TiN [P63/mmc] by r2SCAN -> solar absorptance of an opaque sample 40 %, light transmittance τ_v of a 10 nm layer 40 %, spectral width of the indefinite-permittivity range 0.00 eV, average interband ε₂ between 800 and 2500 nm 14
BaMnGe [P4/nmm] by r2SCAN -> solar absorptance of an opaque sample 57 %, light transmittance τ_v of a 10 nm layer 25 %, spectral width of the indefinite-permittivity range 0.00 eV, average interband ε₂ between 800 and 2500 nm 10
Ba2AgGe2Si [Fmmm] by r2SCAN -> solar absorptance of an opaque sample 57 %, light transmittance τ_v of a 10 nm layer 30 %, spectral width of the indefinite-permittivity range 0.00 eV, average interband ε₂ between 800 and 2500 nm 16
Ba4PdPt3 [Pmm2, no. 25] by r2SCAN -> solar absorptance of an opaque sample 56 %, light transmittance τ_v of a 10 nm layer 35 %, spectral width of the indefinite-permittivity range 0.00 eV, average interband ε₂ between 800 and 2500 nm 18